Calculated properties

1. Fr₂TaAt₆ (space group I4/mmm): r²SCAN+rVV10 formation energy relative to the convex hull 0.0 meV per atom, volumetric mass density 7.55 g/cm3, E_form (SOC) -0.751 eV/atom
2. chalcopyrite CuBSe₂ (space group I4̄2d): DFT-PBEsol net magnetization 0.00 Bohr magnetons per atom
3. BaCeAcN3 (space group P21/m): DFT-r2SCAN electron band mass 5.40 m_0
4. Cs₂PdBrCl₅ (space group I4mm): r²SCAN+rVV10 density of states effective mass for electrons 1.0 m_0, N_c at 300 K 2.5e+19 cm^-3, energy offset of the second conduction band from the first 0.62 eV, hole effective mass m_h* 2.0 m_0, m*_DOS,h 4.3 m_0, N_v at 300 K 2.2e+20 cm^-3
5. MgHf₂ZrRh₄ (space group R3̄m): DFT-r2SCAN heat of formation -0.87 eV/atom
6. Y₂Sc₂CSb₂ (space group I4/mmm): DFT-r2SCAN atomic volume 22.6 Å^3/atom
7. SrBi2Ta2O9 (space group I4/mmm), (101) surface, ending in half a plane of O over Sr, from the bulk band edges: DFT-r2SCAN surface EA 2.23 eV [measured: SrBi2Ta2O9 (Cmc21): surface electron affinity = 3.4 eV (film, XPS)]
8. RbPt₃AlO₈ (space group Cm): DFT-r2SCAN electron band mass 4.30 m_0
9. Pb₂SnSTe₂ (space group I4/mmm), at 4.5 GPa: DFT-r2SCAN atomic volume 29.2 Å^3/atom
10. cubic SrN₂O₆(100) grown on orthorhombic Gd₃NbO₇(010): r²SCAN+rVV10 with HSE06 band edges (remark: 4f levels left out) barrier height for holes going from SrN₂O₆ to Gd₃NbO₇ -2.76 eV, barrier height for electrons going from Gd₃NbO₇ to SrN₂O₆ -1.24 eV
11. amorphous ZrO2, Bi on Zr's site: DFT-HSE06 (remark: this method missed its lab check; a learned potential made the glass) σ[ε_vert(+1→0) − E_VBM] over sites 0.37 eV, σ[ε_vert(0→+1) − E_VBM] over sites 0.30 eV, σ[ε_vert(0→-1) − E_VBM] over sites 0.32 eV, σ[ε_vert(-1→0) − E_VBM] over sites 0.27 eV, σ[ε_vert(-2→-1) − E_VBM] over sites 0.49 eV
12. cubic cesium potassium antimonide, n-type conduction: HSE06 + SOC maximum PF/τ at 300 K 7.2 ×10¹⁰ W/(m K² s), maximum PF/τ at 600 K 23 ×10¹⁰ W/(m K² s), maximum PF/τ at 900 K 43 ×10¹⁰ W/(m K² s)